Simulation summary

compound & symmetry & system & theory & remark & result \\
\hline
Ag(100) (Fm-3m)/Ni5Ge3(100) (C2) & - & - & r2SCAN+rVV10 & - & interface separation energy 2.42 J/m²; closest atomic contact across the interface 2.44 Å; Φ(film) − Φ(substrate) -0.502 eV \\
Br & Cmce & at 2 GPa & HSE06+D3 & doubtful & electron effective mass 1.21 m_0 \\